Zr3V(P2O7)4 in P1, no. 1
functional: r2SCAN meta-GGA
volume of the unit cell (Z = 1): 573.2 Å³

La3Al3TlSn2 in Cm, no. 8
functional: r2SCAN meta-GGA
cell volume V: 491.8 Å³
number of formula units Z: 2
volume per atom: 27.32 Å³

NbPtS4 in C2/m, no. 12
functional: PBE+D3(BJ)
volume of the conventional unit cell (12 atoms): 225.8 Å³
volume per atom: 18.82 Å³

InGaAsP in Pmm2, no. 25
functional: TPSS
unit cell volume: 98.73 Å³
number of atoms in the cell: 4
volume per atom: 24.68 Å³

rhombohedral Bi in R-3m
functional: r2SCAN meta-GGA
unit cell volume (hexagonal axes): 220.2 Å³
number of atoms in the cell: 6
volume per atom: 36.69 Å³

MnNi4Al in Cmcm, no. 63
functional: r2SCAN meta-GGA
unit cell volume (Z = 4): 271.7 Å³

gamma′-Ni3Al in Pm-3m
functional: MACE-MPA-0 (a learned potential that was trained on PBE), at its own relaxed structure and not DFT's
volume of the conventional unit cell (Z = 1): 45.16 Å³

SrGa2O4 in P21, no. 4
functional: r2SCAN meta-GGA
unit-cell volume (28 atoms): 404.7 Å³

BaSrO4 in Cmmm
functional: r2SCAN meta-GGA
cell volume V: 184.4 Å³
number of formula units Z: 2

FeGeOS in Pca21, no. 29
functional: r2SCAN meta-GGA
unit cell volume (Z = 4): 277.1 Å³

XA-type Fe2CoSi
functional: GGA-PBEsol
unit cell volume: 169.6 Å³
number of atoms in the cell: 16

KAgCl2 in P63mc
functional: r²SCAN+rVV10
unit-cell volume (Z = 2): 199.1 Å³
volume per atom: 24.89 Å³

CePt4B in P6/mmm
functional: r2SCAN meta-GGA
cell volume V: 198.0 Å³
number of atoms in the cell: 12

Ni2AgCuIn8 in P422, no. 89
functional: r2SCAN meta-GGA
unit-cell volume: 235.5 Å³
number of formula units Z: 1
volume per atom: 19.63 Å³

W3B2 in Immm, no. 71
functional: r2SCAN meta-GGA
unit cell volume (10 atoms): 116.5 Å³
volume per atom: 11.65 Å³

MgAgAu4Zn2 in R-3m, no. 166
functional: r2SCAN meta-GGA
unit cell volume (hexagonal axes, 24 atoms): 396.5 Å³

CsCl-type CsBr
functional: GGA-PBEsol
cell volume V: 76.59 Å³
number of formula units Z: 1

Be4ZrN4 in P4/nbm
functional: r2SCAN meta-GGA
cell volume: 148.1 Å³
number of formula units Z: 2

LiCaGa in P-6m2, no. 187
functional: r2SCAN meta-GGA
unit cell volume: 209.4 Å³
number of atoms in the cell: 9
volume per atom: 23.27 Å³

ZrTaCSi in R3m, no. 160
functional: PET-OMAD-S (machine-learned potential)
volume of the unit cell (hexagonal axes): 176.1 Å³
number of formula units Z: 3

D022 NbAl3 in I4/mmm, no. 139
functional: PW91
volume of the conventional unit cell: 128.1 Å³
number of formula units Z: 2

HfVO4 in P-4m2, no. 115
functional: LDA+U
cell volume V (Z = 1): 58.48 Å³

Ni9Cu3Zn4N4 in Pm-3m, no. 221
functional: r2SCAN meta-GGA
unit-cell volume (Z = 2): 424.0 Å³

Ge in P43212
functional: SevenNet-0 (machine-learned potential)
unit cell volume (12 atoms): 257.5 Å³

SrTl in Pm-3m, no. 221
functional: WC
conventional cell volume (2 atoms): 66.16 Å³

PrMoO4 in C2/c, no. 15
functional: r2SCAN meta-GGA
unit cell volume (24 atoms): 323.3 Å³

VGeAs in I4mm
functional: TM
remark: doubtful: the cell isn't fully relaxed
unit-cell volume: 86.31 Å³
number of formula units Z: 2

La2ScAlO6 in R-3, no. 148
functional: GGA-PBEsol
unit cell volume (hexagonal axes, 30 atoms): 357.1 Å³

TiMoAl4 in C2/m, no. 12
functional: r2SCAN meta-GGA
conventional cell volume: 367.3 Å³
number of formula units Z: 4
volume per atom: 15.31 Å³

Ba5SrMg2Si4O16 in P2/c, no. 13
functional: PBE0
cell volume: 789.6 Å³
number of formula units Z: 2

MgHgSe2 in P3m1
functional: PET-MAD-S 1.6 (machine-learned potential)
cell volume (8 atoms): 224.9 Å³
volume per atom: 28.11 Å³

Sc2HfRh5Si2 in P4/mbm, no. 127
functional: r2SCAN meta-GGA
unit cell volume (20 atoms): 312.8 Å³
volume per atom: 15.64 Å³